[MACE-MPA-0 (machine-learned potential)] hcp Re: unit-cell volume = 30.37 Å³, number of atoms in the cell = 2
[vdW-DF3-opt2] α-Li2IrO3 (space group C2/m): unit-cell volume = 217.2 Å³, number of formula units Z = 4
[PW91] wurtzite AgBr (space group P63mc): unit-cell volume = 124.9 Å³, number of formula units Z = 2
[SevenNet-0 (machine-learned potential)] Ti2Nb2Co5Ni (space group P4/mmm): unit-cell volume = 132.6 Å³, number of atoms in the cell = 10, volume per atom = 13.26 Å³